{"formula": "Ga2Li6Mg", "sg": "R-3m", "case": "(10-10) surface", "xc": "DFT (r2SCAN)", "surface energy γ [J/m^2]": 0.72}
{"formula": "PbFCl-type PrOCl", "sg": "P4/nmm", "case": "at 300 K", "xc": "DFT (r2SCAN)", "100 × F_cubic/F_harmonic at classical thermal displacements": 14, "percentage share of four-phonon interactions in the scattering of heat-conducting phonons": 10, "coherence contribution to lattice thermal conductivity in percent": 2}
{"formula": "In2Se", "sg": "P-3m1", "xc": "r2SCAN+rVV10", "ΔHf [eV/atom]": -0.39}
{"formula": "CdZn4STe4", "sg": "Imm2", "xc": "DFT (r2SCAN)", "calculated Eg [eV]": 1.51}
{"formula": "Cs4F12Hg3Na", "sg": "Im-3m", "xc": "DFT (r2SCAN)", "ΔHf [eV/atom]": -2.30}
{"formula": "Cl6Cs2InNd", "sg": "P21/c", "xc": "r2SCAN+rVV10", "⟨V_Bader⟩(Cs) [Å3]": 39.3, "⟨V_Bader⟩(Nd) [Å3]": 18.4, "⟨V_Bader⟩(In) [Å3]": 29.8, "⟨V_Bader⟩(Cl) [Å3]": 36.4}
{"formula": "BrCa4HN2", "sg": "R-3m", "xc": "DFT (r2SCAN)", "dNN(Ca–N) [Å]": 2.43, "dNN(Ca–H) [Å]": 2.67, "dNN(Ca–Br) [Å]": 3.07}
{"formula": "KCa4(BO3)3", "sg": "Ama2", "case": "Be on B's site, site 4b at 0.25 0.33 0.82", "xc": "r2SCAN with HSE06 band edges", "FWHM at room temperature of the luminescence from electron capture by a centre of charge 0 [eV]": 0.87}
{"formula": "OsOF4", "sg": "P212121", "xc": "r2SCAN+rVV10", "m*_DOS (electrons) [m₀]": 8.9, "effective density of states for electrons at room temperature [cm^-3]": 6.6e+20, "energy separation between the two lowest conduction bands [eV]": 0.00, "mh* [m₀]": 13, "valence band DOS mass [m₀]": 9.5, "300 K effective density of valence-band states NV [cm^-3]": 7.4e+20}
{"formula": "FeInO5Sr2", "sg": "Cmc21", "xc": "r2SCAN+U", "elastic stiffness C44 [GPa]": 55.2, "elastic stiffness C55 [GPa]": 52.4, "elastic stiffness C66 [GPa]": 66.2}
{"formula": "BaPtZn", "sg": "P63/mmc", "case": "La_Ba, substituted fraction x = 1/8", "xc": "PET-OMat-S (machine-learned potential)", "substitution energy E_sub [eV]": -0.47}
{"formula": "LaPtGaAl2", "sg": "I4mm", "xc": "DFT (r2SCAN)", "elastic stiffness C11 [GPa]": 165, "elastic stiffness C12 [GPa]": 48.1, "elastic stiffness C13 [GPa]": 76.5, "elastic stiffness C33 [GPa]": 166, "elastic stiffness C44 [GPa]": 51.6, "elastic stiffness C66 [GPa]": 52.8}
{"formula": "As2LaNi", "sg": "P4/nmm", "xc": "DFT (r2SCAN)", "size of the Ni NMR quadrupolar coupling CQ [MHz]": 7.88, "Ni NQR frequency ν_NQR (highest line) [MHz]": 3.94}
{"formula": "Ta5Sb4", "sg": "I4/m", "xc": "Ziman's formula (on r2SCAN's electron-phonon coupling, with PBEsol's spin-orbit correction)", "d ln ρe-ph/dT at room temperature (r2SCAN, SOC-corrected where applicable) [% per K]": 0.352}
{"formula": "F8Pb2V", "sg": "C2/m", "xc": "hybrid DFT (HSE06)", "highest V on-site moment magnitude within atom-centered spheres [μ_B]": 0.76}
{"formula": "Cd2Mg3Te6Zn", "sg": "P3m1", "xc": "HISS", "calculated Eg [eV]": 2.27}